Calculated properties

Q: What does r²SCAN+rVV10 give for Ba3GaN3 in P21/c, No. 14?
A: The cell volume V is 551.3 Å³ and the number of formula units Z is 4.

Task: estimate the DFT (PBE) result for Br6Cs2InY in Fm-3m, No. 225.
Answer: cell volume (40 atoms) 1644 Å³

Task: estimate the r2SCAN meta-GGA result for Cu3Ir4Os in P-6m2, No. 187.
Answer: unit cell volume (8 atoms) 107.2 Å³

Task: estimate the r²SCAN+rVV10 result for Ca2MgZnBi4 in I-4m2.
Answer: unit cell volume (16 atoms) 451.8 Å³

Q: What does DFT (PBEsol) give for Cs2Pd3Se4 in Fmmm, No. 69?
A: The cell volume (36 atoms) is 1017 Å³ and the volume per atom is 28.26 Å³.

Q: What does OFR2 give for Al2PtRu3Ti2 in P4/mmm, No. 123?
A: The cell volume (Z = 1) is 111.6 Å³.

Task: estimate the r²SCAN+rVV10 result for BaCaISb in R-3m, No. 166.
Answer: unit cell volume (hexagonal axes) 1016 Å³ and number of formula units Z 6

Q: What does r2SCAN meta-GGA give for yttrium fluoroselenide in P63/mmc, No. 194?
A: The unit cell volume (12 atoms) is 256.9 Å³ and the volume per atom is 21.41 Å³.

Task: estimate the r2SCAN meta-GGA result for ordered Mg2.5Zn0.5Sn2 in P4/mmm, No. 123.
Answer: volume of the unit cell 224.8 Å³ and number of atoms in the cell 10

Task: estimate the DFT (PBEsol) result for niobium nitride in Cm, No. 8.
Answer: cell volume 93.41 Å³ and number of atoms in the cell 8

Q: What does r2SCAN meta-GGA give for monoclinic samarium oxide?
A: The unit cell volume is 450.0 Å³ and the number of atoms in the cell is 30.

Q: What does GAM give for Ba3Ge3Pb2SbSr3 in C2, No. 5?
A: The volume of the conventional unit cell (24 atoms) is 910.0 Å³.

Q: What does PBE+D3(BJ) give for Mo4SSe7 in Pm, No. 6?
A: The unit-cell volume is 232.6 Å³ and the number of formula units Z is 1.

Q: What does r²SCAN+rVV10+SOC give for S2SnZn in P-6m2, No. 187?
A: The volume of the unit cell (8 atoms) is 219.3 Å³.

Q: What does r2SCAN meta-GGA give for BaCuGe in P-6m2?
A: The unit cell volume (Z = 1) is 77.91 Å³.

Task: estimate the r2SCAN meta-GGA result for S2ScTeTm in Pmmn, No. 59.
Answer: cell volume V (Z = 2) 270.1 Å³ and volume per atom 27.01 Å³